DFT results

With HISS, we obtain for Mg₂YPd₂ (space group I4/mmm) a conventional cell volume of 203.5 Å³ and a number of formula units Z of 2.

With r2SCAN+rVV10, we obtain for NaSr6BiPo6Te2 (space group Fm-3m) a conventional cell volume (Z = 4) of 2433 Å³.

Calculations on BaSrZr2O6 (space group Fm-3m) with PBEsol yield a conventional cell volume (40 atoms) of 573.0 Å³ and a volume per atom of 14.32 Å³.

With PBE, we obtain for sodium manganate(VII) (space group Cmcm) a conventional cell volume of 397.7 Å³ and a number of atoms in the cell of 24.

With r2SCAN+U, we obtain for Li₁₀Ni₂₇Sn₃O₄₀ (space group P1) a conventional cell volume of 737.6 Å³, a number of formula units Z of 1 and a volume per atom of 9.220 Å³.

Calculations on Pd₄GeSi (space group C2/m) with PBEsol yield a conventional cell volume of 187.2 Å³ and a number of formula units Z of 2.

Calculations on Mn₂PdAuSb₂ (space group P4̄m2) with r2SCAN yield a conventional cell volume of 125.7 Å³, a number of atoms in the cell of 6 and a volume per atom of 20.95 Å³.

Calculations on NbAgCo₂Ni₂ (space group Imm2) with HSE06 (remark: doubtful) yield a conventional cell volume of 157.8 Å³ and a number of atoms in the cell of 12.

Calculations on hcp Sn (space group P63/mmc) with PET-OMAD-S (machine-learned potential) yield a conventional cell volume (2 atoms) of 52.50 Å³.

With HSE06, we obtain for CuPt-ordered In₂AsP a conventional cell volume (hexagonal axes) of 324.7 Å³ and a number of formula units Z of 3.

Calculations on Hg2GeO4 (space group Fddd) with PET-OMAD-S+D3(BJ) (machine-learned potential) yield a conventional cell volume of 785.6 Å³ and a number of formula units Z of 8.

Calculations on AgAlSTe (space group I2₁2₁2₁) with PET-OMat-S (machine-learned potential) yield a conventional cell volume (16 atoms) of 420.2 Å³ and a volume per atom of 26.27 Å³.

Calculations on Ti6PtIn (space group Pm-3) with optB88-vdW yield a conventional cell volume (8 atoms) of 134.2 Å³.

With rVV10, we obtain for Nb₂CN (space group P4/mmm) a conventional cell volume (Z = 1) of 46.06 Å³ and a volume per atom of 11.52 Å³.

With MACE-MPA-0 (machine-learned potential), we obtain for TiNb2MoC2 (space group Cm) a conventional cell volume of 159.3 Å³, a number of formula units Z of 2 and a volume per atom of 13.28 Å³.

Calculations on Ba₃SrSeTe₃ (space group Amm2) with r2SCAN yield a conventional cell volume of 650.9 Å³ and a number of formula units Z of 2.

With PBE, we obtain for InGa₂Al₃P₆ (space group Cm) a conventional cell volume (Z = 2) of 520.8 Å³.

Calculations on KYTiS4 (space group Pmma) with r2SCAN+rVV10 yield a conventional cell volume (Z = 2) of 369.7 Å³.

With PBE, we obtain for V₅C₂H₄ (space group I4/mmm) a conventional cell volume (Z = 2) of 176.9 Å³.

With r2SCAN, we obtain for calcium tellurate (space group P2/c) a conventional cell volume of 157.2 Å³, a number of atoms in the cell of 12 and a volume per atom of 13.10 Å³.

With MACE-MPA-0 (machine-learned potential), we obtain for ordered In₂.₅Ga₀.₅Te₄ (space group I4̄) a conventional cell volume of 941.3 Å³ and a number of atoms in the cell of 28.

With SevenNet-0 (machine-learned potential), we obtain for Ni₅Ga₄Al (space group P4/mmm) (remark: doubtful: it relaxed to a cell whose proportions differ from the given one's by over 8%) a conventional cell volume of 123.8 Å³ and a number of formula units Z of 1.

With MACE-MPA-0 (machine-learned potential), we obtain for LaGaGe (space group P6/mmm) a conventional cell volume of 144.5 Å³ and a number of formula units Z of 2.

With vdW-DF-C09, we obtain for Y₄Au₃Li (space group P4/mmm) a conventional cell volume of 178.8 Å³ and a number of formula units Z of 1.

Calculations on Ti₃Pt (space group Pm3̄m) with SevenNet-l3i5 (machine-learned potential) yield a conventional cell volume (4 atoms) of 65.80 Å³.

Calculations on Ca₂₀Si₈O₃₃(CO₃)₃ (space group P1) with r2SCAN yield a conventional cell volume of 970.9 Å³ and a number of atoms in the cell of 73.

Calculations on Nb₃Al₅ (space group P4/mmm) with PET-OMat-S (machine-learned potential) yield a conventional cell volume of 132.7 Å³ and a number of formula units Z of 1.

Calculations on NiPt₃Al₈ (space group Pm3̄m) with PBEsol yield a conventional cell volume (Z = 1) of 198.2 Å³ and a volume per atom of 16.52 Å³.

With r2SCAN, we obtain for Li₂P₂Se₆ (space group C2/m) a conventional cell volume of 484.2 Å³ and a number of formula units Z of 2.

With r2SCANh, we obtain for Hg₃BeTe₄ (space group P4̄3m) a conventional cell volume of 252.1 Å³ and a number of atoms in the cell of 8.

Calculations on Mn₂BC (space group Cmcm) with r2SCAN yield a conventional cell volume (16 atoms) of 136.0 Å³.

With MACE-MPA-0 (machine-learned potential), we obtain for SrCaSn₂O₆ (space group Fm3̄m) a conventional cell volume of 546.7 Å³ and a number of atoms in the cell of 40.